Cr4CdSrO8 [Immm] by PBE+U (remark: another spin order may be lower) → magnetic moment 12.00 μB per formula unit
GaFeRh2 [Fm-3m] by r²SCAN → magnetic moment 4.49 μB per formula unit
Sn2VCl6 [P21/c] by r2SCAN+U+rVV10 → magnetic moment 0.00 μB per formula unit
AlPd2V [Fm-3m] by LDA (VWN) (remark: not the ground state) → magnetic moment 1.59 μB per formula unit
HgAg2GeSe3S [Cm] by r2SCAN+rVV10 → magnetic moment 0.00 μB per formula unit
α-Fe2O3 [R-3c] by r2SCANh → magnetic moment 0.00 μB per formula unit
ScHgO2 [P2/m] by HSE06 → magnetic moment 0.00 μB per formula unit
CoPt8 [I4/mmm] by HISS → magnetic moment 6.26 μB per formula unit
BiLuO4 [P2/c] by r²SCAN → magnetic moment 0.00 μB per formula unit
BeCu2GeSe4 [I-42m] by r2SCAN+rVV10 → magnetic moment 0.00 μB per formula unit
Co7Au [Fm-3m] by PBEsol+SOC (remark: another spin order may be lower) → magnetic moment 11.73 μB per formula unit
RuSn3Zn4P16O48 [P1] by r²SCAN → magnetic moment 0.00 μB per formula unit